Computed values

With HSE06, we obtain for zircon-type ScAsO4 (I41/amd, no. 141) a calculated lowest direct bandgap of 6.09 eV, a density ρ of 4.42 g/cm³ and an E_hull (compound itself excluded from the hull) of -114 meV/atom.